Computed values

- AlB₃C₃ [P2₁/c, No. 14]: r²SCAN calculated band gap 1.45 eV
- BiMgO3 [R3]: r²SCAN largest squared electromechanical coupling factor for thickness-shear vibration 0.8 %, largest effective e_31 of a substrate-clamped film 0.56 C/m², maximum energy harvesting figure of merit 2.3 GPa
- chalcopyrite silver gallium telluride, electrons: HSE06 + SOC Seebeck coefficient at 300 K and a carrier concentration of 1e+18 cm⁻³ -203 uV/K, Seebeck coefficient at 300 K and a carrier concentration of 1e+19 cm⁻³ -67 uV/K, Seebeck coefficient at 300 K and a carrier concentration of 1e+20 cm⁻³ -27 uV/K
- ScNbGe [P4/nmm]: r²SCAN formation energy -0.72 eV per atom